According to PBE force theorem, the iron cobalt germanide Fe3Co4Ge (Im-3m) (transition: Curie) has a Curie-Weiss temperature ΘCW from force-theorem exchange parameters of 1398 K, an energy width of the spin-wave dispersion within the force-theorem approach of 875 meV and a spin-wave stiffness D from the magnetic force theorem of 457 meV Å².

At the PBE force theorem level, the cobalt rhodium oxide CoRhO4 (P2/m) (transition: Curie) shows a Curie-Weiss temperature ΘCW from force-theorem exchange parameters of 65 K.

At the PBE force theorem level, Heusler TiMnCo2 (transition: Curie) shows a Curie-Weiss temperature ΘCW from force-theorem exchange parameters of 1000 K, an energy width of the spin-wave dispersion within the force-theorem approach of 708 meV and a spin-wave stiffness D from the magnetic force theorem of 477 meV Å².

According to PBE force theorem, Rb2HgNiF6 (Fm-3m) (transition: Néel) has a Curie-Weiss temperature ΘCW from force-theorem exchange parameters of -207 K, an energy width of the spin-wave dispersion within the force-theorem approach of 48 meV and a spin-wave velocity c from force-theorem calculations of 31.5 km s⁻¹.

According to PBE force theorem, the manganese chromium oxide MnCrO2 (C2/c) (transition: Curie) has a Curie-Weiss temperature ΘCW from force-theorem exchange parameters of -1229 K, an energy width of the spin-wave dispersion within the force-theorem approach of 147 meV and a spin-wave stiffness D from the magnetic force theorem of 1171 meV Å².

At the PBE force theorem level, Y2Co15Zn2 intermetallic (R-3m) (transition: Curie) shows a Curie-Weiss temperature ΘCW from force-theorem exchange parameters of 1252 K, an energy width of the spin-wave dispersion within the force-theorem approach of 632 meV and a spin-wave stiffness D from the magnetic force theorem of 599 meV Å².

At the PBE force theorem level, BaFeCu2As2 (Cmcm) (transition: Néel) shows a Curie-Weiss temperature ΘCW from force-theorem exchange parameters of -886 K, an energy width of the spin-wave dispersion within the force-theorem approach of 248 meV and a spin-wave velocity c from force-theorem calculations of 91.6 km s⁻¹.

As measured, Co2ZrSn (Fm-3m) has a Curie-Weiss temperature of 449 K (L2_1). According to PBE force theorem, Heusler Co2ZrSn (Fm-3m) (transition: Curie) has a Curie-Weiss temperature ΘCW from force-theorem exchange parameters of 549 K, an energy width of the spin-wave dispersion within the force-theorem approach of 629 meV and a spin-wave stiffness D from the magnetic force theorem of 550 meV Å².

According to PBE force theorem, the cesium cobalt iron oxide CsCoFeO4 (P312) (transition: Néel) has a Curie-Weiss temperature ΘCW from force-theorem exchange parameters of -1915 K, an energy width of the spin-wave dispersion within the force-theorem approach of 527 meV and a spin-wave velocity c from force-theorem calculations of 144.6 km s⁻¹.

According to PBE force theorem, the titanium tantalum molybdenum oxide TiTaMoO6 (P-31m) (transition: Néel) has a Curie-Weiss temperature ΘCW from force-theorem exchange parameters of -695 K, an energy width of the spin-wave dispersion within the force-theorem approach of 353 meV and a spin-wave velocity c from force-theorem calculations of 124.4 km s⁻¹.

At the PBE force theorem level, CoF3 (C2/c) (transition: Néel) shows a Curie-Weiss temperature ΘCW from force-theorem exchange parameters of 33 K, an energy width of the spin-wave dispersion within the force-theorem approach of 55 meV and a spin-wave velocity c from force-theorem calculations of 15.2 km s⁻¹.

According to LDA force theorem, the copper fluoride Cu5F14 (P-1) (transition: Curie) has a Curie-Weiss temperature ΘCW from force-theorem exchange parameters of -151 K and an energy width of the spin-wave dispersion within the force-theorem approach of 302 meV.

According to PBE force theorem, Co2NiPt (P4/mmm) (transition: Curie) has a Curie-Weiss temperature ΘCW from force-theorem exchange parameters of 1300 K, an energy width of the spin-wave dispersion within the force-theorem approach of 504 meV and a spin-wave stiffness D from the magnetic force theorem of 779 meV Å².

According to PBE force theorem, MnAgAu (Pnma) (transition: Curie) has a Curie-Weiss temperature ΘCW from force-theorem exchange parameters of 879 K, an energy width of the spin-wave dispersion within the force-theorem approach of 152 meV and a spin-wave stiffness D from the magnetic force theorem of 309 meV Å².

According to PBE force theorem, YMn2Co3 intermetallic (P6/mmm) (transition: Curie) has a Curie-Weiss temperature ΘCW from force-theorem exchange parameters of 566 K, an energy width of the spin-wave dispersion within the force-theorem approach of 500 meV and a spin-wave stiffness D from the magnetic force theorem of 254 meV Å².

At the PBE force theorem level, the thallium manganese palladium fluoride Tl2MnPdF6 (P4/mmm) (transition: Néel) shows a Curie-Weiss temperature ΘCW from force-theorem exchange parameters of -252 K, an energy width of the spin-wave dispersion within the force-theorem approach of 400 meV and a spin-wave velocity c from force-theorem calculations of 31.6 km s⁻¹.

According to PBE force theorem, the manganese cobalt boride MnCo2B (Pnma) (transition: Curie) has a Curie-Weiss temperature ΘCW from force-theorem exchange parameters of 1001 K, an energy width of the spin-wave dispersion within the force-theorem approach of 557 meV and a spin-wave stiffness D from the magnetic force theorem of 325 meV Å².